Simulation summary

| Crystal | Space group | Case | Functional | Remark | Result |
|---|---|---|---|---|---|
| Ag1 Ni1 O2 | Pnma | - | DFT (r2SCAN) | - | formation energy from the elements -0.71 eV per atom |
| monoclinic ZrO$_{2}$ | P2$_{1}$/c | Cl atom occupying an O lattice site adjacent to a C atom occupying an O lattice site (ClO–CO) | DFT (r2SCAN) | the host may rearrange around C_O–Cl_O(+7); C_O–Cl_O(+7) may not be converged; C_O(+6) may not be converged; a level of C_O–Cl_O may be missing | association energy (C$_{O}^{••••••}$ + Cl$_{O}^{•}$ -> (C$_{O}$–Cl$_{O}$)$^{•••••••}$, energy cost of separating the pair) -0.17 eV |
| VIr$_{3}$(111) [Pm$\bar{3}$m]/NbSb$_{2}$(10$\bar{1}$) [C2/m] | - | - | r2SCAN+rVV10 | - | work of separation 2.54 J/m^2; shortest interfacial contact distance 2.54 Å; work function difference (VIr$_{3}$ minus NbSb$_{2}$) 0.56 eV |
| Pb4SnS4Se | R-3m | - | rev-vdW-DF2 | - | calculated band-gap energy 0.26 eV |
| Be1 Cd4 S5 | I$\bar{4}$ | vacancy on the Be sublattice (VBe) | r2SCAN with HSE06 band edges | further charges may be stable | (+2/+4) defect level above the top of the valence band 0.03 eV; (+2/+4) defect level below the bottom of the conduction band 2.57 eV; (0/+2) defect level above the top of the valence band 0.74 eV; (0/+2) defect level below the bottom of the conduction band 1.86 eV; (-2/-1) defect level above the top of the valence band 1.28 eV; (-2/-1) defect level below the bottom of the conduction band 1.32 eV |
| CaScS2F | P4/nmm | at 300 K | DFT (r2SCAN) | - | lattice contribution to the thermal conductivity 6.8 W/m·K; κ$_{lat}$ without phonon-isotope scattering 6.9 W/m·K; lattice contribution to the thermal conductivity with 100 nm grains 5.2 W/m·K; lattice thermal diffusivity α$_{L}$ 3.4 mm²/s; ρc_v 2.00 MJ/(m³ K); specific-heat-weighted anharmonic phonon linewidth in percent of frequency 1.8 |
| NaCaCrCl6 | P-31c | - | r2SCAN+U+rVV10 | - | absolute value of the nuclear quadrupole coupling constant of calcium 1.39 MHz; position of the highest-frequency peak in the calcium NQR spectrum 0.298 MHz; electric field gradient V$_{zz}$ at Cr -0.20 ×10²¹ V/m²; asymmetry parameter of the electric field gradient at Cr 0.00; absolute value of the nuclear quadrupole coupling constant of chromium 0.728 MHz; position of the highest-frequency peak in the chromium NQR spectrum 0.364 MHz |
| Ag2 Br8 Ce1 | C2/m | - | r2SCAN+rVV10 | - | average Bader volume of Ag 20.9 Å3; average Bader volume of Ce 18.6 Å3; average Bader volume of Br 36.6 Å3 |
| Au2 In2 Pd1 | P$\bar{3}$m1 | - | mBEEF | - | density of states within about 0.2 eV of the Fermi energy 0.353 states/eV per atom |
| Ge1 H2 S3 | Imm2 | - | r2SCAN+rVV10 | - | electron DOS effective mass 0.97 mₑ; effective density of states for electrons at T = 300 K 2.4e+19 per cm³; spacing of the two lowest CBs 1.98 eV; effective mass of a hole (m*$_{h}$) 1.1 mₑ; density-of-states mass m$_{d}$* for holes 1.7 mₑ; effective valence band density of states (300 K) 5.7e+19 per cm³ |
| Mo8 Nb3 V1 | Immm | - | DFT (r2SCAN) | - | real dielectric function ε$_{1}$(633 nm) -0.14; optical dielectric constant (imaginary part, 633 nm) 27 |
| Cu3 Mn4 S8 | Cm | - | DFT (r2SCAN) | - | elastic stiffness C44 26.2 GPa; elastic stiffness C55 23.9 GPa; elastic stiffness C66 29.9 GPa; elastic stiffness C15 -15.3 GPa; elastic stiffness C25 2.7 GPa; elastic stiffness C35 -10.4 GPa |
| glassy germanium-arsenic-selenium (26 at.% Ge, 20 at.% As and 54 at.% Se) | - | - | a learned potential | - | ρ 4.251 g/cc; total atom concentration 33.461 atoms/nm³; average coordination number 2.731 |
| Al8 In3 Sb13 | P1 | NM calculation | HSEsol | - | volume per atom 30.7 Å3/atom |
| GeV4S8 | F-43m | - | DFT (r2SCAN) | - | energy separation to the next valence band of the same spin 0.00 eV |
| Co1 Ni1 S2 Sb2 | P2$_{1}$ | - | DFT (r2SCAN) | - | number of 3d electrons per nickel atom in filled states 8.8; band center ε_3d − E$_{F}$ of occupied Ni states -2.52 eV; number of 3d electrons per cobalt atom in filled states 7.9; band center ε_3d − E$_{F}$ of occupied Co states -1.84 eV; number of 5s electrons per antimony atom in filled states 1.8; band center ε_5s − E$_{F}$ of occupied Sb states -9.42 eV |